Computed values

According to r2SCAN with HSE06 band edges, a Nb contact on AlGaN2(0001) (remark: this method failed its lab check) has a Schottky barrier Φn of 1.69 eV and a Schottky barrier Φp of 2.50 eV.
At the r2SCAN+rVV10 with HSE06 band edges level, C2/c Pd5B2(100) on R-3m RbNdS2(10-14) (remark: this method failed a lab check: a barrier's change between two metals on one substrate; 4f levels left out) shows a Schottky barrier Φn of 0.980 eV and a Schottky barrier Φp of 2.10 eV.
According to r2SCAN+rVV10 with HSE06 band edges, a P42/mnm CoGa3(001) contact to P63/mmc YCuO2(11-22) (remark: this method failed a lab check: a barrier's change between two metals on one substrate) has a Schottky barrier Φn of 1.53 eV and a Schottky barrier Φp of 2.40 eV.
According to r2SCAN+rVV10 with HSE06 band edges, Fm-3m Al(111) on Pnma Ca2Sn(100) (remark: this method failed a lab check: a barrier's change between two metals on one substrate) has a Schottky barrier Φn of 0.320 eV and a Schottky barrier Φp of 0.0591 eV.